Computed values

[PBEsol] Ti3AlC2 (P63/mmc), (0001) surface: γ_surf = 2.07 J m-2
[r²SCAN] hexagonal RbScO₂ (#194), (10-10) surface: γ_surf = 0.69 J m-2
[r²SCAN] rhombohedral LiNO₃ (#167), (10-11) surface, top layer half a plane of LiO₂, then NO: γ_surf = 0.37 J m-2
[r²SCAN] monoclinic MgHg₁₂Cd₁₁O₂₄ (#12), (3 3 -2) surface: γ_surf = 0.42 J m-2
[PBEsol] Sm4Re3Al5 (C2221), (310) surface: γ_surf = 1.56 J m-2
[r2SCAN+U] monoclinic CdNiSi₂O₆ (#15), (0 1 0) surface: γ_surf = 0.92 J m-2
[r2SCAN+rVV10] Cu3GaTe4 (I-42m), (114) surface: γ_surf = 0.59 J m-2
[r2SCAN+rVV10] SbS2 (C2/m), (110) surface, ending in Sb over SbS: γ_surf = 0.41 J m-2